First-principles data

B2 RuZr (space group Pm-3m, #221); DFT-PBEsol; net magnetic moment 0.00 μB/formula unit
AlLa5Si2 (space group I4/mcm, #140); DFT (r2SCAN); net magnetic moment 0.12 μB/formula unit
GdH9C6O9 (space group P21, #4); DFT (r2SCAN) (remark: the magnetic order is undecided); net magnetic moment 7.0 μB/formula unit
Ti2W3 (space group R-3m, #166); DFT (r2SCAN); net magnetic moment 0.5 μB/formula unit
Nb4S8Zn (space group P63/mmc, #194); DFT (r2SCAN); net magnetic moment 0.00 μB/formula unit
Ni4Pt8TaV3 (space group I222, #23); r2SCAN+rVV10 (remark: another spin order may be lower); net magnetic moment 1.96 μB/formula unit
Ba2RuCdO6 (space group Fm-3m); hybrid DFT (HSE06); net magnetic moment 2.0 μB/formula unit
HfTa2Co2CuInSn2 (space group P3m1); DFT (r2SCAN); net magnetic moment 0.00 μB/formula unit
alpha-Bi2Pd (space group C2/m, #12); r2SCAN+rVV10; net magnetic moment 0.00 μB/formula unit
half-Heusler BiNiZr; DFT (r2SCAN); net magnetic moment 0.00 μB/formula unit
Cu14Ga6In7O28Tl (space group P-3, #147); r2SCANh; net magnetic moment 0.00 μB/formula unit
Ir2MnSn (space group P4/mmm, #123); DFT (r2SCAN); net magnetic moment 0.00 μB/formula unit
Nb3AlC2 (space group P63/mmc); r2SCAN+rVV10; net magnetic moment 0.00 μB/formula unit
hexagonal FeGe (space group P6/mmm); DFT-PBEsol (remark: other calculations of this phase find no net moment); net magnetic moment 1.29 μB/formula unit
RbCeSe4 (space group P4/nbm); DFT (r2SCAN); net magnetic moment 1.00 μB/formula unit
In6O12SbZn (space group R-3, #148); DFT (r2SCAN); net magnetic moment 0.00 μB/formula unit
Nd2Tl (space group P63/mmc, #194); DFT-PBE (remark: 4f moments left out); net magnetic moment 0.8 μB/formula unit
Ca3Ga11 (space group Immm, #71); r2SCAN+rVV10; net magnetic moment 0.00 μB/formula unit
CuGa (space group R3); DFT (r2SCAN); net magnetic moment 0.00 μB/formula unit
CsO4SnV (space group P3m1, #156); DFT (r2SCAN); net magnetic moment 0.00 μB/formula unit
potassium fluorohafnate (space group Cmcm, #63); r2SCAN+rVV10; net magnetic moment 0.00 μB/formula unit
Al4AuMn (space group I422, #97); WC (remark: another spin order may be lower); net magnetic moment 2.24 μB/formula unit
phosphorus(V) oxide (space group P4122, #91); DFT (r2SCAN); net magnetic moment 0.00 μB/formula unit
Fe7O15Ti3 (space group Cc, #9); r2SCAN+U; net magnetic moment 0.00 μB/formula unit
AgBa2CsF2Hg2Se2Te2 (space group Cm, #8); r2SCAN+rVV10; net magnetic moment 0.00 μB/formula unit
Mn3O(OH)5 (space group P1); r2SCAN+U+rVV10; net magnetic moment 0.00 μB/formula unit
HfBrCl (space group P3m1); r2SCAN+rVV10; net magnetic moment 0.00 μB/formula unit
BaCuInS2Se (space group Cmcm, #63); r2SCAN+rVV10; net magnetic moment 0.00 μB/formula unit
FeN6P3 (space group C2, #5); r2SCAN+rVV10; net magnetic moment 0.00 μB/formula unit
Ba3N2NiO (space group P4/mmm, #123); DFT (r2SCAN); net magnetic moment 0.00 μB/formula unit
CuLa3S7Si (space group P63, #173); DFT (r2SCAN); net magnetic moment 0.00 μB/formula unit
Ca4LaO5 (space group I4/mmm, #139); DFT (r2SCAN); net magnetic moment 0.00 μB/formula unit